According to r²SCAN+rVV10, a bcc Li(100)/cubic LaCd(100) stack has a work of separation of 1.48 J/m², a shortest distance across of 2.63 Å and a contact potential of -0.837 eV. At the r²SCAN+rVV10 level, P4/mmm MnPt(001) on P-421m BaTe3(001) (remark: this method failed a lab check: work of separation) shows a work of separation of 1.72 J/m². According to r²SCAN+rVV10, a rhombohedral Bi$_{2}$Te$_{3}$(0001)/cubic KMgF$_{3}$(110) stack has a work of separation of 0.23 J/m², a shortest distance across of 3.22 Å and an interface dipole of 0.23 eV. At the r²SCAN+rVV10 level, a cubic AgBr(100)/orthorhombic BaNb$_{2}$O$_{6}$(001) stack shows a work of separation of 0.672 J/m², a shortest distance across of 2.23 Å and an interface dipole of 1.06 eV. At the r²SCAN+rVV10 level, a rock-salt TbAs(100)/cubic PbSe(100) stack (remark: this method failed a lab check: work of separation) shows a work of separation of 0.57 J/m². According to r²SCAN+rVV10, P-3m1 La2O2Se(01-11) on P-4m2 AlInP2(001) [zincblende (100)] has a work of separation of 0.86 J/m², a shortest distance across of 2.18 Å and an interface dipole of -0.82 eV. At the r²SCAN+rVV10 level, a tetragonal CrO$_{2}$(100)/triclinic HfZrO$_{4}$(110) [baddeleyite (110)] stack (remark: this method failed a lab check: work of separation) shows a work of separation of 1.03 J/m². According to r²SCAN+rVV10, a hexagonal Cr$_{2}$AlC(10$\bar{1}$0)/cubic TiC(100) stack has a work of separation of 1.80 J/m², a shortest distance across of 1.94 Å and a contact potential of -0.187 eV. At the r²SCAN+rVV10 level, a fcc Pt(111)/C40 TaGe$_{2}$(10$\bar{1}$0) stack, fit 4 shows a work of separation of 3.98 J/m², a shortest distance across of 2.41 Å and a contact potential of 1.85 eV. According to r²SCAN+rVV10, Ti(0001) on top of TiO$_{2}$(001) (anatase structure) (remark: this method failed its lab check) has a work of separation of 3.35 J/m², a work of adhesion (at most twice the metal's surface energy) of 3.35 J/m² and a contact angle of 67 degrees. At the r²SCAN+rVV10 level, a cubic MgAu(110)/hexagonal BeO(11$\bar{2}$0) stack (remark: this method failed a lab check: work of separation) shows a work of separation of 0.46 J/m². At the r²SCAN+rVV10 level, a cubic NdSe(100)/monoclinic Ni$_{3}$Sn$_{4}$(001) stack shows a work of separation of 1.55 J/m², a shortest distance across of 2.47 Å and a contact potential of -1.84 eV.